| compound | symmetry | case | method | result |
|---|---|---|---|---|
| Ca3BiO6 | R-3 | - | SevenNet-l3i5 (machine-learned potential) | Voigt–Reuss–Hill shear modulus 35.64 GPa; Young's modulus E in the Hill approximation 93.38 GPa; elastic stiffness c11 145.1 GPa; elastic stiffness c12 74.84 GPa; elastic stiffness c13 48.67 GPa; elastic stiffness c33 115.6 GPa |
| titanium tantalum oxide TiTa₂O₆ | P4₂/mnm | T/K = 300 | r²SCAN+U | phonon thermal conductivity along the a axis 8.2 W m⁻¹ K⁻¹; κL along b 8.2 W m⁻¹ K⁻¹; κph ∥ c 6.0 W m⁻¹ K⁻¹ |
| tungsten tetrabromide oxide (WOBr₄) | I4 | (001) plane strained biaxially by -2.25% | r²SCAN+rVV10 | hole eff. mass (directional harmonic avg.) 0.762 m0; strain energy 3.217 meV per atom; average in-plane normal stress (+ tensile, − compressive) -0.862 GPa |
| La6Au2ON | P21/c | - | r²SCAN+rVV10 | second-order elastic constant C46 0.6 GPa |
| AgMg2InS4 | I-42m | at 300 K | r²SCAN | frequency at which the normalised accumulated lattice thermal conductivity reaches 50% 35 cm⁻¹; frequency at which the normalised accumulated lattice thermal conductivity reaches 90% 131 cm⁻¹ |
| Na₂H₄ScO₄Cl | P4/nmm | with the lattice vectors of Na₂H₄AlO₄Cl | evGW0@r²SCAN | calculated VBM–CBM gap 7.78 eV |
| AgCuHgSiSe₄ | I4̄ | - | r²SCAN | formation enthalpy -0.33 eV atom⁻¹ |
| rubidium indium actinium chloride Rb₂InAcCl₆ | P2₁/c | - | r²SCAN+rVV10 | unsigned quadrupole coupling constant (QCC) of In 30.4 MHz; highest ν_NQR(In) 4.65 MHz; electric field gradient (EFG) Vzz at actinium nuclei 5.37 ×10²¹ V/m²; asymmetry parameter η of the Ac EFG tensor 0.47 |